Simulation summary

rVV10 run on ReSeTe [P3m1] finished: unit cell volume (Z = 1) = 69.71 Å³, volume per atom = 23.24 Å³
PBEsol run on Cu2CaSnSe4 [I-42m, no. 121] finished: unit cell volume = 404.3 Å³, number of formula units Z = 2, volume per atom = 25.27 Å³
HSE06 run on LaYSb [P4/nmm] finished: unit cell volume (6 atoms) = 187.0 Å³
r²SCAN run on La3YSi4O14 [P1, no. 1] finished: unit cell volume = 315.0 Å³, number of atoms in the cell = 22